Calculations on 4H-SnS2 (at 2 gigapascals) with r2SCAN+D3(BJ) yield a volume of 21.7 Å³/atom.
With r2SCAN+rVV10, we obtain for RhAs4 [P21/m] a net moment of 0.00 μB/atom.
Calculations on magnesium mercury zinc selenide (MgHgZn2Se4) [I-42m] (temperature: 300) with Boltzmann equation in the hybrid HSE06 yield a mean lattice thermal conductivity at 300 K by the Boltzmann equation in HSE06 of 3.29 W/(m K), a lattice thermal conductivity in its worst direction at 300 K by the Boltzmann equation in HSE06 of 3.03 W/(m K), a ratio of the best direction's lattice thermal conductivity to the worst's at 300 K by the Boltzmann equation in HSE06 of 1.13, a mean width of the phonons, as a share of their frequency, at 300 K by the Boltzmann equation in HSE06 of 1.82 % and a share of the lattice thermal conductivity that is tunnelling between modes at 300 K by the Boltzmann equation in HSE06 of 3.28 %.
With r2SCAN + SOC, we obtain for hole transport in hafnium iron palladium antimonide (Hf2FePdSb2) [I-42d] (remark: The undoped crystal's own electrons and holes change the coefficient by 10 μV/K or more up to 10¹⁹ per cm³ at 900 K, and the second set's often at heavier doping and lower temperature too. Those values hang on the gap, and on giving electrons and holes the same relaxation time. HSE06 gives these bands a gap of 1.20 eV) a Seebeck coefficient at 300 K (doping 1e+18 per cm³) of 709 μV/K, a Seebeck coefficient at 300 K (doping 1e+19 per cm³) of 511 μV/K, a Seebeck coefficient at 300 K (doping 1e+20 per cm³) of 314 μV/K and a Seebeck coefficient at 300 K (doping 1e+21 per cm³) of 136 μV/K.
Calculations on rhodium tin boride (Rh6Sn5B2) [P-62m] with DFT (r2SCAN) yield a superconducting temperature at other mu star (0.10) of 0.00 K and a superconducting temperature at other mu star (0.16) of 0.00 K.
With r2SCAN+rVV10, we obtain for cesium copper cadmium chloride (Cs3CuCd2Cl9) [P-3m1] a site moments (Cu) of 0.56 μB.
Calculations on Y2MgPt4Al3 [P-4m2] with DFT (r2SCAN) yield an absorption of a small sphere in water (400 to 700 nm) of 26 μm²/μm³ and an absorption of a small sphere in water (700 to 1350 nm) of 5.2 μm²/μm³.
Calculations on Li2TlTmCl6 [R-3] with r2SCAN+rVV10 yield a volume of 27.2 Å³/atom.
Calculations on Ga5PAs3Sb [Imm2] with DFT (PBEsol) yield a bulk modulus of 67 GPa.
With r2SCAN+rVV10 shifted to the HSE06 gap, we obtain for P2N7H12Cl [P-1] a refractive index at long wavelengths of 1.65, an electronic permittivity of 2.71, a refractive index at 589 nm of 1.66, a birefringence at long wavelengths of 0.059, a birefringence at 589 nm of 0.061 and a Abbe number of 58.
With DFT (r2SCAN), we obtain for chromium vanadium sulfide (Cr2VS4) [Cm] a shear modulus of 55.8 GPa, a Young's modulus of 137 GPa, a Poisson ratio of 0.22, a density of 4.06 g/cm³, a hydrostatic bulk modulus of 81.8 GPa and a universal anisotropy index of 0.33.
Calculations on C15H16N4O2 [Cc] with r2SCAN+rVV10 yield a mean Bader charge (C) of 0.39 e, a mean Bader charge (H) of 0.12 e, a mean Bader charge (O) of -1.26 e and a mean Bader charge (N) of -1.31 e.
With r2SCAN+rVV10, we obtain for C13H11Br2NO [P-1] an electrons per atom (filled shells, N 2p) of 2.9, a band centre from the valence band top (filled shells, N 2p) of -7.21 eV, an electrons per atom (filled shells, Br 4p) of 5.3 and a band centre from the valence band top (filled shells, Br 4p) of -1.30 eV.
Calculations on intermetallic TiZnGa [P6_3/mmc] with mBEEF yield a density of states within about 0.2 eV of the Fermi level of 0.378 states/eV per atom.
With r2SCAN + SOC, we obtain for TiFe2Co3 [Cmmm] a magnetic anisotropy constant of 0.18 MJ/m³, a magnetic anisotropy energy of 0.016 meV per magnetic atom, a magnetic anisotropy field of 0.26 T, a magnetic hardness parameter of 0.28, a bound on the energy product of 300 kJ/m³ and a spin magnetisation of 1.70 T.
Calculations on ScZrMo4 [F-43m] with DFT (r2SCAN) yield a permittivity at 633 nm (ε1) of -3.6 and a permittivity at 633 nm (ε2) of 39.